First-principles data

According to PBEsol, the (101) surface plane of tetragonal Nb2Rh in I4/mcm, tetragonal (8.0 Å film) has an electron work function of 4.4 eV.

At the r²SCAN level, the (110) surface of TiW4 in I4/mmm shows an electron work function of 4.8 eV.

According to r²SCAN, the (101) surface plane of tetragonal Np2Se5 in P4_2/nmc, tetragonal (terminated by half a plane of Se, with NpSe beneath) has an electron work function of 5.2 eV.

At the PBEsol level, the (100) surface plane of tetragonal W3Si4 in I4/mmm, tetragonal (7.9 Å film) shows an electron work function of 4.6 eV.

At the HISS level, a (111)-oriented slab of V (about 8 Å thick, with W for the outermost V) shows an electron work function of 4.1 eV.

According to r²SCAN+rVV10, the (11-21) surface plane of hexagonal BaPtBi in P-6m2, hexagonal has an electron work function of 3.4 eV.

According to r²SCAN, the (311) surface plane of monoclinic La3Cu2In3 in C2/m, monoclinic has an electron work function of 3.4 eV.

At the r²SCAN+rVV10 level, the (110) surface plane of cubic MnRh2Ga in Fm-3m, cubic (6.3 Å film) shows an electron work function of 4.6 eV.

At the r²SCAN level, the (111) surface plane of cubic Au2ZrAl in Fm-3m, cubic (Au-terminated, with Zr beneath) shows an electron work function of 4.7 eV.

According to r²SCAN, the (100) surface plane of tetragonal TiNi4Cu3 in I4/mmm, tetragonal (9.1 Å film) has an electron work function of 4.5 eV.

At the r²SCAN level, the (10-10) surface plane of trigonal Co3Al2Si in P-3m1, trigonal shows an electron work function of 4.6 eV.

At the r²SCAN level, the (061) surface of Mn3Al2B2 in Cmmm shows an electron work function of 4.6 eV.

At the r²SCAN+rVV10 level, the (100) surface plane of monoclinic Bi2AsS2 in C2/m, monoclinic (S-terminated, with Bi and As beneath) shows an electron work function of 5.5 eV.

According to r²SCAN, the (001) surface plane of L10 CuAu in P4/mmm, tetragonal (terminated by half a plane of Au, with Cu beneath) has an electron work function of 4.8 eV.

At the r²SCAN level, the (10-1) surface plane of monoclinic Y2PdGa in P2_1/m, monoclinic (Y-terminated, with Y and Ga beneath) shows an electron work function of 3.2 eV.

According to r²SCAN, the (001) surface of Ta2WC3 in I4/mmm (19.8 Å film) has an electron work function of 3.9 eV.